Computed values

| Formula | Space group | Functional | E_surf [J m⁻²] |
|---|---|---|---|
| orthorhombic ZnCd3Te4 (110) | No. 31 | r2SCAN+rVV10 | 0.35 |